Computed values

According to PBE, CrNbO2S2 [Cmmm] has a conventional cell volume of 173.6 Å³, a number of formula units Z of 2 and a volume per atom of 14.46 Å³.

At the PBE+D4 level, InAlNSb [P3m1, No. 156] shows a conventional cell volume (4 atoms) of 86.58 Å³.

At the PBE level, InSc$_{3}$Al$_{2}$N$_{6}$ [P3m1, No. 156] shows a conventional cell volume (Z = 1) of 161.7 Å³.

At the r2SCAN level, rock salt magnesium sulfide [Fm-3m, No. 225] shows a conventional cell volume of 140.2 Å³ and a number of formula units Z of 4.